Calculated properties

Within DFT (r2SCAN), Ta2NbB4 [Immm] is found to have a volume of the unit cell of 145.0 Å³ and a number of atoms in the cell of 14.

Within rev-vdW-DF2, YAuGe [P6_3mc, #186] is found to have a cell volume of 125.9 Å³ and a number of atoms in the cell of 6.

SrGa2Te4 [I-4, #82] was studied in hybrid DFT (HSE06), where its volume of the conventional unit cell equals 493.6 Å³ and its number of atoms in the cell equals 14.

Ba2CeRuO6 [Fm-3m, #225] was studied in DFT (r2SCAN), where its volume of the unit cell equals 599.2 Å³ and its number of atoms in the cell equals 40.

Fe3Co4 [Fmmm, #69] was studied in DFT (PBEsol), where its cell volume V (28 atoms) equals 301.4 Å³.

Within r²SCAN+D3(BJ), In3PSbAs [Pmm2] is found to have a unit cell volume (12 atoms) of 349.8 Å³.

Within DFT (PBEsol), Cs2KInI6 [Fm-3m, #225] is found to have a cell volume of 1874 Å³ and a number of formula units Z of 4.

Sr3Bi2S4Te2 [R-3m, #166] was studied in r²SCAN+D3(BJ), where its unit cell volume (hexagonal axes) equals 970.6 Å³ and its number of formula units Z equals 3.

Within MACE-MPA-0 (machine-learned potential), GdYAl2O6 [R32, #155] is found to have a unit cell volume (hexagonal axes, 30 atoms) of 313.6 Å³.

cubic PdSe2 was studied in PBEsol+D3(BJ)-ATM, where its volume of the conventional unit cell equals 226.1 Å³ and its number of atoms in the cell equals 12.

Within DFT (r2SCAN), Sc3GaO [Pm-3m, #221] is found to have a cell volume V of 81.55 Å³ and a number of formula units Z of 1.

Within r²SCAN+rVV10, LaYbAs [P4/nmm, #129] is found to have a volume of the unit cell (Z = 2) of 160.5 Å³.

Within MACE-MPA-0 (machine-learned potential), RuCu3 [P-6m2] is found to have a cell volume V (Z = 1) of 50.46 Å³ and a volume per atom of 12.62 Å³.

Nb2WSiGe5 [C2, #5] was studied in PET-OMAD-S (machine-learned potential), where its conventional cell volume (18 atoms) equals 274.6 Å³.

fcc Ir [Fm-3m, #225] was studied in DFT (PBE), where its unit-cell volume equals 57.97 Å³ and its number of atoms in the cell equals 4.

Ba3Al2Si2H4 [R-3m] was studied in r²SCAN+rVV10, where its cell volume (hexagonal axes, 33 atoms) equals 684.1 Å³.

Within DFT (PBEsol), BaAuZn2 [R-3m, #166] is found to have a unit cell volume (hexagonal axes) of 289.9 Å³ and a number of formula units Z of 3.

CaBiO2I [I4mm] was studied in DFT (r2SCAN), where its conventional cell volume equals 216.1 Å³, its number of formula units Z equals 2 and its volume per atom equals 21.61 Å³.

Within SevenNet-l3i5 (machine-learned potential), Sc2N [P-3m1, #164] is found to have a volume of the conventional unit cell of 49.34 Å³, a number of formula units Z of 1 and a volume per atom of 16.45 Å³.

Zr2Ir3Al [R-3m, #166] was studied in DFT (r2SCAN), where its unit-cell volume (hexagonal axes, Z = 3) equals 297.9 Å³.

Within hybrid DFT (HSE06), HfMnRhGe [F-43m] is found to have a unit cell volume of 230.6 Å³ and a number of formula units Z of 4.

Within HISS, Rh2NiIn4 [I4/mmm] is found to have a cell volume of 248.9 Å³ and a number of atoms in the cell of 14.

Within r²SCAN+SOC, Ti2ZnGe3 [Amm2, #38] is found to have a unit-cell volume (Z = 2) of 188.1 Å³.

Within DFT (r2SCAN), NdHgAsO [P4/nmm] is found to have a volume of the unit cell of 162.4 Å³ and a number of formula units Z of 2.